Calculated properties

compound, space group, method, result
LiNaSc2Te4, "P4/mmm, No. 123", PET-OMAD-S (machine-learned potential), volume of the conventional unit cell 203.9 Å³; number of formula units Z 1
Al2CoCu2, "I4/mmm, No. 139", r²SCAN, volume of the conventional unit cell 119.4 Å³; number of formula units Z 2
AlGaIn2N4, "I-4, No. 82", GFN1-xTB (tight binding), volume of the conventional unit cell (16 atoms) 234.6 Å³
NaNb2O5, Cmcm, r²SCAN, volume of the conventional unit cell (Z = 4) 425.3 Å³
BCu2Pd6, "Fm-3m, No. 225", r²SCAN, volume of the conventional unit cell 496.4 Å³; number of atoms in the cell 36
O3PoSr, "Pna2_1, No. 33", r²SCAN, volume of the conventional unit cell 332.6 Å³; number of atoms in the cell 20
O6Sn2TiZr, "P4/mmm, No. 123", PET-OMAD-S (machine-learned potential), volume of the conventional unit cell 130.0 Å³; number of atoms in the cell 10; volume per atom 13.00 Å³
CdH2, Pbcn, vdW-DF-C09, volume of the conventional unit cell (12 atoms) 135.3 Å³
Ga3AlP4, R3m, GFN1-xTB (tight binding), volume of the conventional unit cell (hexagonal axes) 1066 Å³; number of formula units Z 6
F3Fe, "P6_322, No. 182", r²SCAN, volume of the conventional unit cell (8 atoms) 93.68 Å³; volume per atom 11.71 Å³
B8VZr3, "P6/mmm, No. 191", r²SCAN, volume of the conventional unit cell 115.6 Å³; number of atoms in the cell 12
ScIn2AlO6, P-6m2, r²SCAN, volume of the conventional unit cell 118.6 Å³; number of atoms in the cell 10
CuI2O2Tl4, "Ibam, No. 72", r²SCAN, volume of the conventional unit cell (Z = 4) 1083 Å³; volume per atom 30.07 Å³
AlTa3, "Pm-3n, No. 223", r²SCAN+rVV10, volume of the conventional unit cell (Z = 2) 138.0 Å³
Ba3SrSi8, P-4m2, r²SCAN, volume of the conventional unit cell 300.4 Å³; number of atoms in the cell 12
O2SeTb2, "P-3m1, No. 164", r²SCAN, volume of the conventional unit cell 87.55 Å³; number of atoms in the cell 5
Ti3Ta5C4, P3m1, PET-MAD-S 1.6 (machine-learned potential), volume of the conventional unit cell 160.7 Å³; number of formula units Z 1; volume per atom 13.39 Å³
AgBiOS, "Pcca, No. 54", r²SCAN+rVV10, volume of the conventional unit cell 284.8 Å³; number of atoms in the cell 16
AlCuW, "P4/nmm, No. 129", MACE-MPA-0 (machine-learned potential), volume of the conventional unit cell 86.98 Å³; number of atoms in the cell 6; volume per atom 14.50 Å³
Be2GeSiAs4, I-4, HSE, volume of the conventional unit cell 307.6 Å³; number of formula units Z 2
InNb3, "Fm-3m, No. 225", PET-OMAD-S (machine-learned potential), volume of the conventional unit cell 293.0 Å³; number of atoms in the cell 16
Ni4AlSi3, R3, r²SCAN, volume of the conventional unit cell (hexagonal axes) 269.3 Å³; number of atoms in the cell 24
Nb2Ta6Ti, "P-3m1, No. 164", PET-OMAD-S (machine-learned potential), volume of the conventional unit cell 157.5 Å³; number of formula units Z 1; volume per atom 17.50 Å³
rock-salt BaO, -, LDA, volume of the conventional unit cell (Z = 4) 162.1 Å³